| Crystal | Space group | System | Theory | Remark | Energy of cleavage [J/m²] |
|---|---|---|---|---|---|
| WTe2 | P-6m2 | sheet, 3 layers | rev-vdW-DF2 | - | 0.37 |
| Lu2CCl2 | R-3m | sheet, 2 layers | HSE06+D3 | - | 0.20 |
| HfSnPtSe$_{6}$ | R3, rhombohedral | 2D sheet, 2-layer slab | r2SCAN+D3(BJ) | - | 0.34 |
| Al$_{2}$S$_{2}$Se | C2/m, monoclinic | 2D sheet, 2-layer slab | rVV10 | - | 0.31 |
| NbReS4 | P-1 | sheet, 1 layer | r2SCAN+D3(BJ) | - | 0.45 |
| ScIBr | P2$_{1}$/m, monoclinic | 2D sheet, 4-layer slab | rVV10 | - | 0.30 |
| InSbSSe2 | P3m1 | sheet, 1 layer | rVV10 | - | 0.39 |
| ordered HfSe$_{1.2}$Te$_{0.8}$ | Cm, monoclinic | 2D sheet, layer count 1 | r2SCAN+D3(BJ) | - | 0.31 |
| orthorhombic copper germanate | - | 2D sheet, layer count 1 | rVV10 | not the ground state; doubtful | 0.76 |
| Tl$_{2}$HfSe$_{3}$ | P2$_{1}$/m, monoclinic | 2D sheet, 2-layer slab | rVV10 | - | 0.60 |
| In$_{2}$ZrI$_{6}$ | R-3, rhombohedral | 2D sheet, layer count 1 | rVV10 | - | 0.27 |